Simulation summary

Crystal	Symmetry	Functional	Result
CaPd4As2	No. 136	r2SCAN	Ca 3d projected DOS at the Fermi level (states/eV per Ca atom) 0.30; Pd 4d projected DOS at the Fermi level (states/eV per Pd atom) 0.38; As 4s projected DOS at the Fermi level (states/eV per As atom) 0.030; As 4p projected DOS at the Fermi level (states/eV per As atom) 0.59
Ni2IrSi	P4/mmm	r2SCAN	asymmetry parameter of the electric field gradient at Ni 0.99; magnitude of e²qQ/h at the Ni site 7.90 MHz; highest-frequency Ni NQR line 4.55 MHz; Vzz at the Si nucleus 2.13 ×10²¹ V/m²; asymmetry parameter of the electric field gradient at Si 0.00